formula & symmetry & functional & remark & result \\
\hline
silicon monotelluride (SiTe) & P-3m1 & r2SCAN+rVV10 & - & cell volume 308.9 Å³; number of atoms in the cell 12 \\
Sc2GaCu3O6 & C2/m & DFT (PBEsol) & doubtful: it relaxed to a cell whose proportions differ from the given one's by over 8% & cell volume 289.8 Å³; number of atoms in the cell 24 \\
Al$_2$PAs & P3m1 & optB86b-vdW & - & cell volume 263.1 Å³; number of formula units Z 3 \\
MgCd$_3$HgS$_5$ & R3m & r2SCAN meta-GGA & - & cell volume V (hexagonal axes) 749.1 Å³; number of formula units Z 3 \\
KSnCl3 & R3c & r2SCAN meta-GGA & - & cell volume (hexagonal axes, 30 atoms) 1005 Å³ \\
ordered CdSe$_{0.25}$S$_{0.75}$ & P4/mmm & rev-vdW-DF2 & - & volume of the conventional unit cell (8 atoms) 168.9 Å³ \\
orthorhombic magnesium tin nitride & - & HSEsol & - & unit cell volume 217.6 Å³; number of formula units Z 4 \\
Mn$_2$GeRuO$_6$ & R-3 & r2SCAN+U & - & conventional cell volume (hexagonal axes) 644.4 Å³; number of formula units Z 6 \\